DFT results

We ran r2SCAN+U on orthorhombic Ce<sub>2</sub>Cl<sub>3</sub>N (Ibam, #72) and found that its total magnetic moment is 0.00 μB/formula unit.
When triclinic N<sub>4</sub>Nb<sub>2</sub>Ni (P-1, #2) is calculated with r2SCAN, the total magnetic moment per formula unit is 0.00 μB.
When orthorhombic HgKO<sub>9</sub>P<sub>3</sub> (P2<sub>1</sub>2<sub>1</sub>2<sub>1</sub>, #19) is calculated with r2SCANh, the magnetic moment is 0.00 μB/formula unit.
We ran r2SCAN on NiAg (Pmma) (remark: another spin order may be lower) and found that its net magnetic moment is 0.56 μB/formula unit.
When lacunar spinel GaS<sub>8</sub>V<sub>4</sub> (F-43m, #216) is calculated with r2SCAN+rVV10, the magnetic moment is 5.00 μB per formula unit.
We ran MGGAC on Fr2MnI5Cl (I4mm) (remark: another spin order may be lower) and found that its net magnetic moment is 3.00 μB/formula unit.
We ran r2SCAN on rhombohedral IrNi<sub>3</sub>Sc<sub>2</sub> (R-3m, #166) and found that its magnetic moment is 0.00 μB/formula unit.
We ran HSEsol on orthorhombic Ba<sub>2</sub>LiNaP<sub>2</sub> (Ibam, #72) and found that its magnetic moment is 0.00 μB per formula unit.
We ran r2SCAN on trigonal EuFeH<sub>8</sub>Mg<sub>2</sub> (P-3m1, #164) (remark: the magnetic order is undecided) and found that its magnetic moment per formula unit is 7.00 μB.
When hexagonal As<sub>3</sub>Ba<sub>5</sub>H (P6<sub>3</sub>/mcm, #193) is calculated with r2SCAN+rVV10, the total spin moment is 0.00 μB/formula unit.
When PbBiVO5 (C2/m) is calculated with r2SCAN, the net magnetic moment is 0.00 μB per formula unit.
When ZrCoN2 (R-3m) is calculated with PBEsol (remark: not the ground state), the total magnetic moment is 0.92 μB per formula unit.
When monoclinic KO<sub>6</sub>VW (Cc, #9) is calculated with r2SCAN, the magnetic moment is 0.00 μB/formula unit.
We ran LDA on rhombohedral manganese selenophosphate (R-3, #148) and found that its total spin moment is 0.00 μB/formula unit.
We ran r2SCANh on rhombohedral dimolybdenum trioxide (R-3c, #167) and found that its total magnetic moment per formula unit is 0.00 μB.
We ran PBEsol on CoPtCu2 (I4/mmm) (remark: another spin order may be lower) and found that its total magnetic moment per formula unit is 2.11 μB.
When ZrCu2As2 (Pnma) is calculated with r2SCAN+rVV10, the total magnetic moment is 0.00 μB per formula unit.
We ran r2SCAN on Li13MgO6(PO4) (P-4) and found that its magnetic moment per formula unit is 0.00 μB.
We ran r2SCAN on trigonal Au<sub>2</sub>Ga<sub>2</sub>Zn (P-3m1, #164) and found that its magnetic moment is 0.00 μB/formula unit.
We ran HISS on trigonal MnSbTe (P3m1, #156) (remark: other calculations of this phase find no net moment) and found that its magnetic moment is 3.01 μB per formula unit.
We ran r2SCAN on cubic BiFePd<sub>6</sub> (Fm-3m, #225) and found that its total magnetic moment is 0.00 μB per formula unit.
We ran vdW-DF3-opt2 on rhombohedral BaO<sub>2</sub>Sr (R-3m, #166) and found that its total spin moment is 0.00 μB/formula unit.
We ran rev-vdW-DF2 on orthorhombic carbon bisulfide (Cmce, #64) and found that its net moment per formula unit is 0.00 μB.
When monoclinic palladium(II) sulfite (C2/m, #12) is calculated with r2SCAN+rVV10, the magnetic moment per formula unit is 0.00 μB.